| compound | symmetry | method | DFT-PBE energy separation of the spin-split bands at the VB edge [meV] | Rashba parameter at the valence band maximum (PBE) [eV Å] | share of the valence edge's spins on one axis in PBE [%] | CBM spin splitting (PBE) [meV] | Rashba parameter at the conduction band minimum (PBE) [eV Å] |
|---|---|---|---|---|---|---|---|
| K₂PbSnO₃ | R3m, rhombohedral | PBE with spin-orbit coupling | 32 | 0.76 | 50 | 21 | 0.59 |